Crystal; Space group; Theory; Result
La2Ru2Al2C; C2/m, no. 12; GGA-PBEsol; "cell volume 272.6 Å³; number of atoms in the cell 14"
Sr2Zn2Al; C2/m, no. 12; r²SCAN; "cell volume (20 atoms) 542.4 Å³; volume per atom 27.12 Å³"
Ti2Co3Si; P63/mmc; r²SCAN; "cell volume 144.6 Å³; number of atoms in the cell 12; volume per atom 12.05 Å³"
elemental lithium (Li); Fm-3m, no. 225; SevenNet-l3i5 (machine-learned potential); "cell volume 80.47 Å³; number of atoms in the cell 4; volume per atom 20.12 Å³"
Ti2Mo2CN3; Imm2, no. 44; r²SCAN; "cell volume 158.8 Å³; number of atoms in the cell 16; volume per atom 9.922 Å³"
Mg2ZnO3; Immm, no. 71; optB88-vdW; "cell volume 117.6 Å³; number of formula units Z 2; volume per atom 9.800 Å³"
CaInF6; Fm-3m, no. 225; PET-MAD-S 1.6 (machine-learned potential); "cell volume 639.0 Å³; number of atoms in the cell 32; volume per atom 19.97 Å³"
HgPb3Se2Te2; R3m, no. 160; HSE06; "cell volume (hexagonal axes) 740.2 Å³; number of formula units Z 3; volume per atom 30.84 Å³"
Ir2CoNi5Si8; Pm; GGA-PBE; "cell volume 205.2 Å³; number of atoms in the cell 16"
TbSeBr; Pmmn, no. 59; rev-vdW-DF2; "cell volume 185.0 Å³; number of formula units Z 2; volume per atom 30.84 Å³"
La2CoGa8; P4/mmm; MACE-MPA-0 (machine-learned potential); cell volume (11 atoms) 221.8 Å³
Zr6Ag3Al2In; Cmmm; r²SCAN; "cell volume 476.7 Å³; number of atoms in the cell 24"
ZrCr6Ge6; P6/mmm, no. 191; r²SCAN; "cell volume 179.4 Å³; number of formula units Z 1"
L21 Ni2VGa; -; vdW-DF2; "cell volume (16 atoms) 209.4 Å³; volume per atom 13.09 Å³"
SiC; P3m1; non-SCC DFTB (tight binding); "cell volume 65.14 Å³; number of formula units Z 3"
Ta2AlWN2; P21/m; r²SCAN; "cell volume 148.1 Å³; number of atoms in the cell 12"
AgS; C2/m, no. 12; r2SCAN+D4; "cell volume (8 atoms) 167.0 Å³; volume per atom 20.88 Å³"
diamond-cubic Ge; Fd-3m; PET-OMAD-S (machine-learned potential); "cell volume 182.4 Å³; number of atoms in the cell 8"
ordered Mg6ZnAl0.5Ga0.5; P4/mmm, no. 123; OFR2; cell volume (16 atoms) 312.9 Å³
CdZnO2; Pmc21; HSE06; "cell volume 111.7 Å³; number of formula units Z 2; volume per atom 13.96 Å³"
BeAg2SnTeS3; P1, no. 1; r²SCAN; "cell volume 185.8 Å³; number of formula units Z 1; volume per atom 23.22 Å³"
galena (lead monosulfide); -; r²SCAN; cell volume (Z = 4) 213.2 Å³
Fr2AgAlI6; Fm-3m, no. 225; r2SCAN+rVV10; cell volume (40 atoms) 1553 Å³
Co4NbV3; I4/mmm, no. 139; r²SCAN; "cell volume 192.8 Å³; number of formula units Z 2"